Calculated properties

Calculations on PbNd2S4 (I-42d) (wavelength: 193) with HSE yield a 193 nm refractive index calculated with the HSE06 hybrid functional of 1.91 and a Δn at 193 nm (HSE06 bands) of 0.272.